First-principles data

[r²SCAN] TlUO3F [P21/m, #11]: cell volume = 199.3 Å³, number of formula units Z = 2, volume per atom = 16.61 Å³
[r²SCAN] Na2Li2PbSb2 [R-3m]: cell volume (hexagonal axes, 21 atoms) = 542.4 Å³, volume per atom = 25.83 Å³
[r²SCAN] Ca2Pd3Au4 [Fmmm, #69]: cell volume = 680.8 Å³, number of formula units Z = 4
[PET-OMAD-S (machine-learned potential)] BaSr [P4/mmm, #123]: cell volume = 111.5 Å³, number of atoms in the cell = 2
[r²SCAN] La2OS2 [Ibam]: cell volume = 452.2 Å³, number of formula units Z = 4
[PET-OMAD-S (machine-learned potential)] KAs4O6Cl [P6/mmm, #191]: cell volume = 216.5 Å³, number of formula units Z = 1
[r²SCAN] Ag6SbF12 [R-3]: cell volume (hexagonal axes) = 902.3 Å³, number of atoms in the cell = 57
[r²SCAN] ZrGaSi2 [Imma, #74]: cell volume (Z = 12) = 841.4 Å³, volume per atom = 17.53 Å³
[MACE-MPA-0 (machine-learned potential)] Lu2AlGaO6 [R3]: cell volume (hexagonal axes) = 330.4 Å³, number of formula units Z = 3, volume per atom = 11.01 Å³
[r²SCAN] HfGaAl2 [Fmmm, #69]: cell volume = 271.4 Å³, number of formula units Z = 4, volume per atom = 16.96 Å³
[HSE06] MnAlSi [P4/nmm, #129] (remark: doubtful): cell volume = 91.71 Å³, number of atoms in the cell = 6
[PET-OMat-S (machine-learned potential)] CsYbS2 [R-3m, #166]: cell volume (hexagonal axes, 12 atoms) = 340.9 Å³, volume per atom = 28.41 Å³
[GGA-PBEsol] Sr4Se3 [C2/m, #12]: cell volume = 468.4 Å³, number of atoms in the cell = 14
[r²SCAN] TiRuRhB [F-43m, #216]: cell volume (16 atoms) = 193.9 Å³
[GGA-PBEsol] Cd2ZnSeTe2 [Imm2, #44]: cell volume = 360.7 Å³, number of atoms in the cell = 12
[PET-OMAD-S (machine-learned potential)] Hf2GaZn3 [R-3m, #166]: cell volume (hexagonal axes, Z = 3) = 286.3 Å³, volume per atom = 15.91 Å³
[r²SCAN] Ta3VRe2Al2 [C2, #5]: cell volume (Z = 2) = 249.3 Å³
[r²SCAN] NiGa7Al24N32 [Cm, #8]: cell volume (128 atoms) = 1362 Å³
[vdW-DF] Zn2SnHfO6 [R3]: cell volume (hexagonal axes) = 369.3 Å³, number of formula units Z = 3
[r²SCAN] Ag2Zn4AlGaO8 [Amm2, #38]: cell volume = 396.7 Å³, number of formula units Z = 2
[r²SCAN] Fe3Co4Ge2 [P-3m1, #164]: cell volume (9 atoms) = 104.2 Å³
[r²SCAN] In6B [Cm, #8]: cell volume = 2912 Å³, number of atoms in the cell = 112
[r²SCAN+rVV10] ThSn3N [P4/nmm, #129]: cell volume = 248.7 Å³, number of formula units Z = 2
[r²SCAN] Sc2Ag2Cr3WO16 [P-4m2]: cell volume (Z = 1) = 306.5 Å³
[r²SCAN] Sc3Co3Ga8 [Immm, #71]: cell volume (28 atoms) = 437.9 Å³
[MACE-MPA-0 (machine-learned potential)] CrNi2Ag [P4/mmm]: cell volume (4 atoms) = 51.92 Å³
[PET-MAD-S 1.6 (machine-learned potential)] ZrTiSi4 [F222, #22]: cell volume = 368.1 Å³, number of formula units Z = 4
[r²SCAN] calcium fluorosilicate [Fm-3m, #225]: cell volume (32 atoms) = 486.7 Å³
[r²SCAN] Gd3CdN [Pm-3m]: cell volume = 116.4 Å³, number of atoms in the cell = 5
[PET-OMAD-S (machine-learned potential)] SrMoS4 [I41/a, #88]: cell volume (Z = 4) = 595.7 Å³
[PET-OMAD-S (machine-learned potential)] CdHg4S2Se3 [Imm2, #44]: cell volume (20 atoms) = 544.8 Å³
[r²SCAN] V3S5 [P-1, #2]: cell volume = 283.0 Å³, number of atoms in the cell = 16, volume per atom = 17.69 Å³